First-principles data

SnHf (Pm3̄m); DFT-PBEsol; conventional cell volume 42.81 Å³; number of atoms in the cell 2
Al₅Ni₄Ta₂Ge (I4/mmm); DFT-PBEsol; conventional cell volume (24 atoms) 318.6 Å³; volume per atom 13.28 Å³
TcZrO₄ (I4̄m2); DFT-r2SCAN; conventional cell volume (12 atoms) 160.2 Å³
NbTa₂B₆ (R3̄m); DFT-PBE; conventional cell volume (hexagonal axes, 27 atoms) 249.1 Å³
V3Al4 (Immm); r2SCAN+D3(BJ)-ATM; conventional cell volume 198.2 Å³; number of atoms in the cell 14; volume per atom 14.16 Å³
BaCO3 (R32); PET-OMat-S (machine-learned potential); conventional cell volume (hexagonal axes, Z = 3) 264.6 Å³
WNb₇Li₂₄O₂₈ (P1); DFT-r2SCAN; conventional cell volume 588.0 Å³; number of formula units Z 1
PbSiGe₂ (P4̄m2); rev-vdW-DF2; conventional cell volume (Z = 1) 107.9 Å³
OsTa₃ (P4/mmm); DFT-r2SCAN; conventional cell volume 67.56 Å³; number of formula units Z 1
Zr₂Sr₃O₇ (I4/mmm); r2SCAN+rVV10; conventional cell volume (24 atoms) 356.0 Å³
TaAu2 (I4/mmm); r2SCAN+rVV10; conventional cell volume (Z = 2) 102.5 Å³
LaGeSbO₆ (P312); r2SCAN+rVV10; conventional cell volume 118.4 Å³; number of atoms in the cell 9; volume per atom 13.15 Å³
FeCeGe₃ (I4mm); DFT-r2SCAN; conventional cell volume 179.6 Å³; number of formula units Z 2; volume per atom 17.96 Å³
Pt₇PdSi₂ (I4/mmm); DFT-r2SCAN; conventional cell volume 307.2 Å³; number of atoms in the cell 20
Ni₂FeMnP₂ (Pmn2₁); PET-OMat-S (machine-learned potential); conventional cell volume (Z = 2) 133.9 Å³; volume per atom 11.16 Å³
TiInAu₃Te₄ (P4̄3m); r2SCAN+rVV10; conventional cell volume (9 atoms) 278.5 Å³
GaBeTa (Imma); DFT-r2SCAN; conventional cell volume 158.4 Å³; number of atoms in the cell 12; volume per atom 13.20 Å³
Ga₃InTeSe₃ (P3m1); DFT (LDA); conventional cell volume 206.5 Å³; number of formula units Z 1
Mg2SnZn2O5 (R3m); MACE-MPA-0 (machine-learned potential); conventional cell volume (hexagonal axes, 30 atoms) 403.0 Å³; volume per atom 13.43 Å³
YSc2Pd3 (P4/mmm); DFT-PBEsol; conventional cell volume 111.1 Å³; number of formula units Z 1
CuPd₃ (I4/mmm); DFT-r2SCAN; conventional cell volume (Z = 4) 226.6 Å³; volume per atom 14.16 Å³
AlVHf₂ (P4/mmm); DFT-r2SCAN; conventional cell volume 74.01 Å³; number of atoms in the cell 4
PbNbAs (P4/nmm); DFT-PBEsol; conventional cell volume 125.0 Å³; number of formula units Z 2
CuZn₂CdMg₂O₆ (Cm); MACE-MPA-0 (machine-learned potential); conventional cell volume (Z = 2) 310.5 Å³
Pd(BF4)F (P4/n); DFT-r2SCAN; conventional cell volume (14 atoms) 175.4 Å³
WTi₅C₅ (C2/m); DFT-r2SCAN; conventional cell volume 242.0 Å³; number of atoms in the cell 22
TcPuBa₂O₆ (Fm3̄m); DFT-r2SCAN; conventional cell volume 601.2 Å³; number of formula units Z 4
Hg₅CdS₃Se₃ (Cm); Stillinger-Weber (force field); conventional cell volume (Z = 2) 635.9 Å³
PtIrSr₂Ge₆ (Amm2); PET-MAD-S 1.6 (machine-learned potential); conventional cell volume 408.8 Å³; number of atoms in the cell 20
Ba2HgWO6 (Fm-3m); DFT-r2SCAN; conventional cell volume (Z = 4) 605.2 Å³
hexagonal close-packed Os; r2SCAN0; conventional cell volume (2 atoms) 27.34 Å³
Zr₂SrCaO₆ (P4/mmm); DFT-PBEsol; conventional cell volume 139.6 Å³; number of formula units Z 1